Simulation summary

formula; space group; system; functional; remark; result
V3LaO9; P2_1/m; F_O center, Wyckoff 4f, x = 0.28, y = 0.11, z = 0.78; r2SCAN with HSE06 band edges; -; "transition level above valence band (+1/0) 2.44 eV; transition level below conduction band (+1/0) 1.76 eV; transition level above valence band (0/-1) 4.15 eV; transition level below conduction band (0/-1) 0.05 eV"
Ba4B2ON4; Cmce; V_N center; DD-RSH-CAM; further charges may be stable; "transition level above valence band (-2/-3) 4.84 eV; transition level below conduction band (-2/-3) 0.06 eV"
karrooite (MgTi2O5); Cmcm; interstitial H; DD-RSH-CAM; further charges may be stable; transition level above valence band (+1/0) 4.21 eV
Y4BaSi5O17; P2_1/m; F_O center, Wyckoff 4f, x = 0.36, y = 0.67, z = 0.7; r2SCAN with HSE06 band edges; -; "transition level above valence band (+1/-1) 4.94 eV; transition level below conduction band (+1/-1) 1.70 eV"
tellurium; R-3; F_Te center; hybrid DFT (HSE06); -; "transition level above valence band (+1/-1) 0.18 eV; transition level below conduction band (+1/-1) 0.71 eV"
Bi2Mg2Sr; P-3m1; V_Mg center; hybrid DFT (HSE06); -; "transition level above valence band (0/-1) 0.02 eV; transition level below conduction band (0/-1) 1.10 eV; transition level above valence band (-1/-2) 0.08 eV; transition level below conduction band (-1/-2) 1.04 eV"
Al2SiO5 glass; -; H_O center, site-to-site average; DFT (r2SCAN); "the same calculation in HSE06 failed its lab check; a learned potential made the glass"; "transition level above valence band (+1/0) 4.10 eV; transition level above valence band (0/-1) 3.44 eV; transition level above valence band (+1/-1) 3.77 eV"
GaZn2O2N; Cmc2_1; H_i center; hybrid DFT (HSE06); -; "transition level above valence band (+1/0) 2.61 eV; transition level below conduction band (+1/0) 0.03 eV"
cubic diamond (carbon); -; Sb_C center; r2SCAN with HSE06 band edges; further charges may be stable; "transition level above valence band (+1/0) 5.06 eV; transition level below conduction band (+1/0) 0.24 eV"
barium pentatitanate; P2_1/c; O_i center; DD-RSH-CAM; further charges may be stable; "transition level above valence band (0/-2) 3.39 eV; transition level below conduction band (0/-2) 2.14 eV"
CdHg2S3; Cc; V_S center, 4a (0.37, 0.42, 0.12); r2SCAN+rVV10 with HSE06 band edges; further charges may be stable; "transition level above valence band (+2/0) 0.74 eV; transition level below conduction band (+2/0) 0.21 eV"
weberite calcium pyroantimonate; -; Pm_Ca center, 4c lattice site at (0.25, 0.25, 0.25) in reduced coordinates; hybrid DFT (HSE06); 4f levels left out; "transition level above valence band (+1/0) 3.76 eV; transition level below conduction band (+1/0) 0.02 eV"
ordered In0.5Ga0.5N; Pmc2_1; Sn_In center; r2SCAN with HSE06 band edges; further charges may be stable; "transition level above valence band (+1/0) 1.57 eV; transition level below conduction band (+1/0) 0.01 eV"
Ba2GeSb4S10; P4_2/mbc; Ge_Sb center, 8h site at (0.13, 0.41, 0); hybrid DFT (HSE06); -; "transition level above valence band (+1/-1) 0.63 eV; transition level below conduction band (+1/-1) 1.22 eV"
Cu2ZnGeSe2S2; Pmn21; Cr on Zn's site; hybrid DFT (HSE06); -; "transition level above valence band (+1/0) 0.04 eV; transition level below conduction band (+1/0) 1.41 eV; transition level above valence band (0/-1) 1.28 eV; transition level below conduction band (0/-1) 0.17 eV"
bixbyite indium sesquioxide; Ia-3; V_In-Ti_In pair; PBE0; "the host may rearrange around Ti_In–v_In(+2); the host may rearrange around Ti_In–v_In(+1)"; transition level above valence band (+2/+1) 0.92 eV
HfSiO4 glass; -; Mo_Hf center, site-to-site average; DFT (r2SCAN); "the same calculation in HSE06 failed its lab check; a learned potential made the glass"; "transition level above valence band (+2/+1) 1.38 eV; transition level above valence band (+1/0) 2.20 eV; transition level above valence band (0/-1) 3.04 eV"
molybdenite (molybdenum(IV) sulfide); P6_3/mmc; V_Mo-Ti_Mo pair; hybrid DFT (HSE06); -; "transition level above valence band (0/-1) 0.01 eV; transition level below conduction band (0/-1) 1.42 eV"
ordered Sr0.5Ca0.5Te0.5Se0.5; R3m; N_Te center; r2SCAN+rVV10 with HSE06 band edges; further charges may be stable; "transition level above valence band (0/-1) 0.66 eV; transition level below conduction band (0/-1) 1.75 eV"
Al2O3 glass; -; Eu_Al center, site-to-site average; DFT (r2SCAN); "the same calculation in HSE06 failed its lab check; a learned potential made the glass"; "transition level above valence band (+1/0) 0.01 eV; transition level above valence band (0/-1) 2.83 eV"
two-layer pseudowollastonite (monocalcium silicate); -; Li_Ca center, 8f lattice site located at 0.09, 0.24, 0.5; hybrid DFT (HSE06); further charges may be stable; "transition level above valence band (0/-1) 0.85 eV; transition level below conduction band (0/-1) 5.69 eV"
dysprosium(III) oxide; Ia-3; Ru_i center; r2SCAN with HSE06 band edges; "further charges may be stable; 4f levels left out"; "transition level above valence band (+1/0) 4.32 eV; transition level below conduction band (+1/0) 1.16 eV; transition level above valence band (0/-1) 4.58 eV; transition level below conduction band (0/-1) 0.91 eV; transition level above valence band (-1/-2) 4.59 eV; transition level below conduction band (-1/-2) 0.90 eV"
sinoite (disilicon dinitride oxide); -; P_N center; hybrid DFT (HSE06); further charges may be stable; "transition level above valence band (+1/0) 0.78 eV; transition level below conduction band (+1/0) 5.81 eV; transition level above valence band (0/-2) 5.74 eV; transition level below conduction band (0/-2) 0.85 eV"
MoCu2O4; Fddd; Ta_Mo center; hybrid DFT (HSE06); -; "transition level above valence band (0/-1) 0.45 eV; transition level below conduction band (0/-1) 2.09 eV"